Simulation summary

r²SCAN predicts that Zr3Rh2PdZn3 in P-62m has a TCR at 300 K of 0.35 % per K, a specific electrical resistance at 77 K of 13 μΩ cm, a 8 nm wire resistivity at 300 K along the best of three axes of 52 μΩ cm, a current-weighted electron mean free path at 300 K of 2.6 nm, a Drude momentum relaxation time at 300 K of 6.0 fs and a Wiedemann–Franz estimate of κe at T = 300 K of 11 W/m-K.
r2SCAN+rVV10 predicts that Cu3 Rb1 Se2 in P-3m1 (T/K = 300) has a lattice component of thermal conductivity (κl) of 1.4 W/m-K, a lattice thermal conductivity κ_pure of isotopically pure material of 1.4 W/m-K, a phonon thermal conductivity κph in grains of size 100 nm of 1.3 W/m-K, a thermal diffusivity α (lattice only) of 0.92 mm²/s, a CV per unit volume of 1.52 MJ/(m³ K) and a heat-capacity-weighted phonon–phonon linewidth in per cent of frequency of 5.5.
r²SCAN predicts that kröhnkite-type Na2Cd(SeO4)2·2H2O has a stiffness matrix element C44 of 13.7 GPa, a stiffness matrix element C55 of 27.8 GPa, a stiffness matrix element C66 of 19.2 GPa, a stiffness matrix element C15 of -5.0 GPa, a stiffness matrix element C25 of 2.3 GPa and a stiffness matrix element C35 of -3.1 GPa.
r²SCAN gives a Nb1 O2(112) slab in P2_1/c a vacuum work function of 4.2 eV.
r2SCAN+rVV10 with HSE06 band edges gives H vacancy in SnHPO4 in P21/c (in equilibrium with the phases into which the crystal would decompose) (remark: further charges may be stable) a formation energy in the 0 charge state with the Fermi level at the valence band maximum of 1.38 eV and a formation energy in the -1 charge state with the Fermi level at the valence band maximum of 2.54 eV.
r²SCAN gives Cu3 Ge1 La4 in Pmm2 an E_form of -0.3 eV/atom.
r²SCAN predicts that a Ru atom occupying a Zn lattice site (RuZn) in wurtzite-derived ZnSiN2 (with 12.5% ruthenium) has a unit cell dimension a of 5.255 Å, a unit-cell parameter b of 6.328 Å, a lattice constant c of 4.994 Å, an average bond length at the dopant site (4 nearest neighbors) of 2.153 Å and a relative change in volume per atom of 1.001 %.
r²SCAN predicts that Zn3MnSe4 in P-43m has an electron effective mass m* of 0.19 m_0.
r²SCAN gives Co1 Cr1 Ir2 in Pmmn an E_form of -0.1 eV/atom.
r2SCAN with HSE06's shift gives Ge–Te–Se–S glass (27 at.% Ge, 24 at.% Te, 21 at.% Se and 28 at.% S) (remark: a learned potential made the glass) an index of refraction at 1550 nm of 2.730.
r2SCAN+rVV10 shifted to the HSE06 gap predicts that Y(HSeO3)(SeO3)·2H2O in P2_12_12_1 has a static index of refraction (electronic only) of 1.74, an ε_inf of 3.01, an index of refraction at 589 nm of 1.76, a long-wavelength birefringence of 0.039, a birefringence (λ = 589 nm) of 0.041 and an Abbe number of 45.
r2SCAN+U predicts that Bi1 Fe2 O8 Os1 in Cmmm has an E_form of -1.4 eV/atom.
PBEsol predicts that Al3 In2 P5 in I-4m2 has a speed of sound (shear waves, polycrystal) of 3.371 km s⁻¹ and a Debye temperature from elastic constants of 397.6 K.
r2SCAN+U gives LaCuNb2O7Cl in Pbam an E_VBM − E_VBM(opposite spin) of 0.29 eV and an energy of the other spin channel's band edge above the conduction band minimum of 0.44 eV.
PET-OMat, Reuss's bound at 300 K, on a structure that the potential relaxed and DFT didn't gives zinc-blende ZnS in F-43m a K0 of 67 GPa. When ZnS (F-43m) is measured, the bulk modulus is 75.2 GPa (sphalerite).
r2SCAN+rVV10 predicts that Ga3 La2 Pd1 in Pmc2_1 has a total magnetic moment per atom of 0.0 μB per atom.
r2SCAN+rVV10 with HSE06 band edges gives Pt(110)/CsPbF3(110) (remark: this method failed a lab check: a barrier's change between two metals on one substrate) a ΦBn of 2.09 eV and a ΦBp of 0.671 eV.
r²SCAN gives Al3 Fe1 Ge2 Y3 in P-62m a total magnetic moment per atom of 0.0 μB per atom.
PBEsol gives a Hg1 Se1 Te1 Zn1(100) slab in Pmn2_1 (8.5-Å-thick slab) a VBM depth below vacuum of 5.2 eV.
AM05 predicts that Al2 Ir3 Mo1 in P4/mmm (remark: doubtful: it includes the strain energy of another functional's geometry) has an E_form of -0.7 eV/atom.
DD-RSH-CAM gives P on N's site in c-Zr3N4 in I-43d an ε(+2/0) − Ev of 0.55 eV and an Ec − ε(+2/0) of 0.89 eV.
r²SCAN gives Ni1 Ta8 in I4/mmm a unit cell dimension a of 9.581 Å, a lattice constant c of 3.377 Å, a theoretical density of 16.14 g/cc and a ⟨dNN⟩ of 2.791 Å.
r²SCAN predicts that Si(111) with a VPt3 overlayer has an energy per unit interface area of -0.97 J/m^2.
r²SCAN gives Ge1 Hf1 V1 in I4/mmm (remark: without LO-TO splitting) a highest phonon wavenumber at q = 0 (without LO–TO splitting) of 296 cm^-1.
r²SCAN gives Mg2 O4 Ti1 in C2 a closest Ti–O contact distance of 1.88 Å and a closest Mg–O contact distance of 1.96 Å.
r²SCAN predicts that Ca1 Cu1 La1 Ni1 in Amm2 has an average QTAIM atomic volume of Ca of 15.4 Å³, an average QTAIM atomic volume of La of 26.3 Å³, an average QTAIM atomic volume of Ni of 24.8 Å³ and an average QTAIM atomic volume of Cu of 26.4 Å³.
SevenNet-l3i5 (machine-learned potential) gives an Au atom occupying a Hg lattice site (AuHg) in Ag1 Cu1 Hg1 Se4 Si1 in I-4 (site fraction 1/4) a ΔE_sub of 0.6 eV.
r2SCAN+rVV10 predicts that C:H glass (43 at.% H, 1.752 g/cm3) (remark: a learned potential made the glass; this method failed its lab check; its conductivities tend to be low) has an AF thermal conductivity at 600 K of 1.29 W/m-K.
r²SCAN gives NdTmS3 in P21/m an average Bader charge of Nd of 1.97 e, an average Bader charge of Tm of 1.98 e and an average Bader charge of S of -1.32 e.
r²SCAN predicts that I1 O6 Pb1 Rb1 in P6_322 has a convex hull distance ΔE_hull of 33 meV atom⁻¹, a cohesion energy of 3.28 eV/atom, a theoretical density of 5.29 g/cc and a ΔEf with SOC of -0.812 eV/atom.
r²SCAN predicts that K2LiAsO4 in P21 has a shear modulus of 13 GPa and an E of 35 GPa.
WC gives Ba1 Hg5 Mg5 Sr1 in Pmmm an electronic DOS in a window of about ±0.4 eV centered on the Fermi energy of 0.512 states/eV per atom.